Calculated properties

Q: What does r2SCAN+rVV10 give for tetragonal Rb2CaEuBi2 intermetallic (P-4m2)?
A: The energy above hull is 9 meV/atom, the cohesive energy is 2.74 eV/atom, the density is 4.97 g/cm³ and the formation energy with spin-orbit coupling is -0.831 eV/atom.

Q: What does r2SCAN+U+rVV10 give for monoclinic cesium thallium manganese chloride (CsTlMn2Cl6) (C2/c)?
A: The energy above hull is 107 meV/atom, the density is 3.60 g/cm³ and the formation energy with spin-orbit coupling is -1.607 eV/atom.

Experiment gives PaBr4 (I41/amd) a density of 5.9 g/cm³ (298 K) and a formation enthalpy of -197 kcal/mol (single crystal, 298 K).
Q: What does r2SCAN+rVV10 give for tetragonal protactinium bromide (PaBr4) (I4_1/amd)?
A: The energy above hull is 0.0 meV/atom, the cohesive energy is 4.24 eV/atom, the density is 5.86 g/cm³ and the formation energy with spin-orbit coupling is -1.678 eV/atom.

Q: What does DFT-r2SCAN give for NaMnSeS (Pmmn)?
A: The energy above hull is 1 meV/atom, the cohesive energy is 3.52 eV/atom and the density is 3.87 g/cm³.

Task: estimate the DFT-r2SCAN result for PbSbO(PO4) (P-1).
Answer: energy above hull 1 meV/atom, cohesive energy 4.79 eV/atom, density 6.11 g/cm³ and formation energy with spin-orbit coupling -1.869 eV/atom

Q: What does r2SCAN+rVV10 give for monoclinic C7H6Cl4N2O2 (Cc)?
A: The energy above hull is 207 meV/atom, the cohesive energy is 4.56 eV/atom and the density is 1.80 g/cm³.

Q: What does r2SCAN+U give for FeSnF6 (P-1)?
A: The energy above hull is 0.0 meV/atom, the density is 4.36 g/cm³ and the formation energy with spin-orbit coupling is -2.673 eV/atom.

Task: estimate the r2SCAN+rVV10 result for C12H6F2N2O4Zn (Fdd2).
Answer: energy above hull 281 meV/atom, cohesive energy 5.33 eV/atom and density 2.01 g/cm³

Task: estimate the r2SCAN+rVV10 result for monoclinic F10 Se2 Sr1 (C2/c).
Answer: energy above hull 0.0 meV/atom, cohesive energy 3.65 eV/atom and density 4.28 g/cm³

Experiment gives Be2(BO3)(OH)(H2O) (berborite) a density of 2.05 g/cm³.
Task: estimate the r2SCAN+rVV10 result for triclinic Be2(BO3)(OH)·H2O (P1).
Answer: energy above hull 0.0 meV/atom, cohesive energy 5.37 eV/atom and density 2.09 g/cm³

Task: estimate the r2SCAN+U result for triclinic zinc molybdenum oxide (Zn7Mo6O24) (P-1).
Answer: energy above hull 65 meV/atom and density 4.61 g/cm³

Experimentally, O6 Sb1 Sc1 Sr2 (tetragonal) has a density of 5.49 g/cm³.
Task: estimate the DFT-r2SCAN result for monoclinic O6 Sb1 Sc1 Sr2 (C2/m).
Answer: energy above hull 0.0 meV/atom, cohesive energy 5.68 eV/atom, density 5.58 g/cm³ and formation energy with spin-orbit coupling -2.960 eV/atom

Task: estimate the r2SCAN+U result for monoclinic La1 O8 P2 V1 (C2).
Answer: energy above hull 22 meV/atom and density 4.18 g/cm³

Q: What does r2SCAN+rVV10 give for triclinic C7H8Br2 (P-1)?
A: The energy above hull is 122 meV/atom, the cohesive energy is 4.50 eV/atom and the density is 2.09 g/cm³.

Q: What does DFT-r2SCAN give for double perovskite Ca2GaTaO6?
A: The energy above hull is 0.0 meV/atom, the cohesive energy is 6.25 eV/atom, the density is 6.18 g/cm³ and the formation energy with spin-orbit coupling is -3.046 eV/atom.

Task: estimate the r2SCAN+rVV10 result for Tl2SrBr4 (C2/m).
Answer: energy above hull 49 meV/atom, cohesive energy 3.34 eV/atom, density 5.73 g/cm³ and formation energy with spin-orbit coupling -1.493 eV/atom

Q: What does r2SCAN+rVV10 give for tetragonal As1 K2 Mg2 P1 (P4mm)?
A: The energy above hull is 2 meV/atom, the cohesive energy is 2.85 eV/atom and the density is 2.53 g/cm³.

Task: estimate the r2SCAN+rVV10 result for triclinic C14H30O22S2Zn (P-1).
Answer: energy above hull 94 meV/atom, cohesive energy 4.44 eV/atom and density 1.81 g/cm³

Q: What does r2SCAN+rVV10 give for Ti2TeS6 (C2/m)?
A: The energy above hull is 64 meV/atom, the cohesive energy is 4.39 eV/atom, the density is 3.55 g/cm³ and the formation energy with spin-orbit coupling is -0.963 eV/atom.

Q: What does DFT-r2SCAN give for orthorhombic barium gold fluoride (Ba2AuF6) (Cmce)?
A: The energy above hull is 79 meV/atom, the cohesive energy is 4.52 eV/atom, the density is 6.38 g/cm³ and the formation energy with spin-orbit coupling is -3.103 eV/atom.

Q: What does DFT-r2SCAN give for monoclinic lutetium rhenium oxide (Lu5Re2O12) (C2/m)?
A: The energy above hull is 0.0 meV/atom, the cohesive energy is 6.88 eV/atom, the density is 10.08 g/cm³ and the formation energy with spin-orbit coupling is -3.139 eV/atom.

Task: estimate the DFT-r2SCAN result for KY2OsO6 (P21/c).
Answer: energy above hull 127 meV/atom, cohesive energy 5.97 eV/atom, density 5.99 g/cm³ and formation energy with spin-orbit coupling -2.550 eV/atom

Task: estimate the DFT-r2SCAN result for CeBiSe2F2 (R-3m).
Answer: energy above hull 47 meV/atom, cohesive energy 4.60 eV/atom, density 6.33 g/cm³ and formation energy with spin-orbit coupling -2.352 eV/atom

Q: What does r2SCAN+rVV10 give for BiIn3Br6 (P21/c)?
A: The energy above hull is 72 meV/atom, the cohesive energy is 2.69 eV/atom, the density is 5.02 g/cm³ and the formation energy with spin-orbit coupling is -0.715 eV/atom.